KCs₂OI (space group P4/mmm) | r2SCAN | conventional cell volume: 187.8 Å³ | number of atoms in the cell: 5
Ag₉NTe₃ (space group Pm-3m) | BEEF-vdW | unit-cell volume: 290.5 Å³ | number of formula units Z: 1
CaLa2SnN (space group P4/mmm) | vdW-DF | unit cell volume (5 atoms): 134.4 Å³
ZrSeH₂ (space group R3m) | AM05 | volume of the unit cell (hexagonal axes, 12 atoms): 143.3 Å³
Mn₂Li₃P₂F (space group Imm2) | r2SCAN | unit cell volume (Z = 2): 237.0 Å³ | volume per atom: 14.81 Å³
Mn₂BaO₄ (space group P2₁/m) | r2SCAN | unit cell volume: 193.9 Å³ | number of atoms in the cell: 14 | volume per atom: 13.85 Å³
CZGSe (space group C2) | r2SCAN | conventional cell volume: 348.6 Å³ | number of formula units Z: 2
WTaTi₂Si₄ (space group Pmm2) | PET-MAD-S 1.6 (machine-learned potential) (remark: doubtful: it relaxed to a cell whose proportions differ from the given one's by over 8%) | volume of the conventional unit cell (Z = 1): 117.8 Å³ | volume per atom: 14.72 Å³
KLiNb2O6 (space group Amm2) | r2SCAN | conventional cell volume: 254.1 Å³ | number of formula units Z: 2 | volume per atom: 12.70 Å³
GaAlSc₄N₆ (space group Cm) | revPBE | unit cell volume (Z = 2): 310.1 Å³
BaSi₃P₂S₄ (space group P1) | r2SCAN+rVV10 | unit cell volume: 220.3 Å³ | number of atoms in the cell: 10
MgAu2ZnAl (space group P3m1) | PET-MAD-S 1.6 (machine-learned potential) | unit cell volume (5 atoms): 90.13 Å³ | volume per atom: 18.03 Å³